{"compound": "TiNb5", "space_group": "P-6m2, no. 187", "method": "LDA", "cell volume V (Z = 1) [Å³]": 103.1, "volume per atom [Å³]": 17.18}
{"compound": "WMnO4", "space_group": "Cmmm, no. 65", "method": "GGA-PBE", "conventional cell volume [Å³]": 135.2, "number of formula units Z": 2}
{"compound": "ordered Hf0.5Zr0.5TaSe4", "space_group": "C2/m, no. 12", "method": "rVV10", "volume of the conventional unit cell [Å³]": 580.8, "number of atoms in the cell": 24}
{"compound": "Nb4Co3Ni3Al2", "space_group": "Pm, no. 6", "method": "MACE-MPA-0 (machine-learned potential)", "volume of the unit cell [Å³]": 160.3, "number of atoms in the cell": 12, "volume per atom [Å³]": 13.36}
{"compound": "Ag2HgGeSe4", "space_group": "I-4, no. 82", "method": "MS1", "volume of the unit cell (16 atoms) [Å³]": 427.1, "volume per atom [Å³]": 26.70}
{"compound": "spinel HgCr2S4", "method": "r2SCAN+rVV10", "unit cell volume (56 atoms) [Å³]": 1078, "volume per atom [Å³]": 19.25}
{"compound": "LiBaLaWO6", "space_group": "R3, no. 146", "method": "r²SCAN", "unit cell volume (hexagonal axes) [Å³]": 390.0, "number of formula units Z": 3, "volume per atom [Å³]": 13.00}
{"compound": "Cs3Sb", "space_group": "P63/mmc", "method": "GGA-PBEsol", "unit cell volume [Å³]": 424.3, "number of formula units Z": 2}